{"compound": "boron disulfide", "space_group": "P21/c, #14", "system": "nitrogen-for-sulfur substitution, Wyckoff position 4e at (0.24, 0.03, 0.27)", "method": "r²SCAN+rVV10 with HSE06 band edges", "zero-phonon line for electron capture in charge state 0 [eV]": 2.04, "structural relaxation energy after a defect of charge 0 captures an electron [eV]": 0.14, "⟨ħω⟩ (e⁻ capture, initial q = 0) [meV]": 66, "classical CC-diagram barrier to nonradiative electron trapping by a defect of charge 0 [eV]": 6.43, "PL peak position for radiative electron capture by the 0 charge state [eV]": 1.90, "emission FWHM at 300 K for electron capture in charge state 0 [eV]": 0.25}
{"compound": "sinoite (disilicon dinitride oxide)", "system": "niobium-for-silicon substitution", "method": "DFT-HSE06", "zero-phonon line for electron capture in charge state +1 [eV]": 3.58, "structural relaxation energy after a defect of charge +1 captures an electron [eV]": 0.91, "⟨ħω⟩ (e⁻ capture, initial q = +1) [meV]": 109, "lower-bound Huang-Rhys factor for capture of an electron by the defect with charge +1": 8.3, "classical CC-diagram barrier to nonradiative electron trapping by a defect of charge +1 [eV]": 1.97, "PL peak position for radiative electron capture by the +1 charge state [eV]": 2.67}